- Zn₃Gd₄Si₅ (space group Pmm2): r2SCAN formation energy -0.70 eV/atom
- Sr2Pt4Ga3Sb (space group P-4m2): r2SCAN states at Fermi level with spin-orbit coupling 0.37 per eV per atom
- SnPt₈La₃ (space group R3m): r2SCAN states at the Fermi level per eV per atom of its element (La 5d) 0.54, states at the Fermi level per eV per atom of its element (La 4f) 0.070, states at the Fermi level per eV per atom of its element (Pt 5d) 0.32, states at the Fermi level per eV per atom of its element (Sn 5s) 0.031, states at the Fermi level per eV per atom of its element (Sn 5p) 0.64
- CuAu-ordered InCuS₂, +0.5% strain applied along the [110] axis: HSE06 computed band gap 1.24 eV; vs experiment: unstrained InCuS2 (I-42d): band gap = 1.55 eV (bulk)
- In₃MgCa₂ (space group Fmmm): r2SCAN reflectance (450 nm) 57 %, reflectance (550 nm) 63 %, reflectance (633 nm) 63 %, reflectance (650 nm) 63 %
- Zn3BeTe4 (space group I-42m), (110) surface, ending in ZnBeTe2 over Te, from the bulk band edges: HSE06 surface electron affinity 2.89 eV
- CsZn4Al5Te12 (space group P1), (010) surface: r2SCAN+rVV10 surface energy 0.42 J/m2
- CuInSO (space group C2/m): RPA@r2SCAN energy of mixing from CuInO2 and CuInS2 in the R-3m structure 55.28 meV/atom